Compound	Space group	Theory	Remark	Result	experiment
monoclinic AlBCs2Se4	No. 5	r2SCAN+rVV10 shifted to the HSE06 gap	-	long-wavelength refractive index 2.05; high-frequency dielectric constant 4.20; index of refraction at 589 nm 2.12; double refraction at long wavelengths 0.135; birefringence at 589 nm 0.153; Abbe number Vd 21	-
amorphous IGZO (In:Ga:Zn = 72:23:5)	-	r²SCAN	a learned potential made the glass	low-frequency dielectric constant 14.517	-
α-gallium sesquioxide	-	r2SCANh	-	computed lowest direct bandgap 4.83 eV; mass density 6.52 g/cc; signed distance to the hull of all other phases (positive above) 18 meV atom⁻¹	smallest direct gap = 5.3 eV (α (corundum)), density = 6.44 g/cm³ (alpha)
Ba2InCrTe5	Cmc21	r2SCAN+rVV10	-	B/G 1.92; longitudinal sound velocity vL 3.06 km/s; shear wave velocity 1.70 km/s; Debye sound velocity vD 1.89 km/s; T_Debye 173 K; amorphous limit of the lattice thermal conductivity 0.34 W m-1 K-1	-
BaHBr	P4/nmm	r2SCAN+rVV10	-	per cent change in a-axis length for a unit-cell volume change of 1 per cent 0.26; percent change in lattice parameter c per 1% change in volume 0.49	-
rhombohedral InSb3Se6	No. 160	HSE	-	computed band gap 0.54 eV	-
trigonal CoMgO6Ru	No. 163	r2SCAN+U	-	volume 10.1 Å³ per atom	-
tetragonal ClCsLi2Te	No. 107	r2SCAN+rVV10	-	E_hull 50 meV atom⁻¹; crystal binding energy relative to isolated atoms 3.16 eV atom⁻¹; mass density 3.61 g/cc; energy of formation including the spin-orbit interaction -1.590 eV atom⁻¹	-